PBEsol+DMFT predicts that Zr₃NiLiCuAl₃ (P6̄2c, No. 190) (at a pressure of 12 GPa) has a Sommerfeld parameter γ of 11.628 mJ/(mol K²).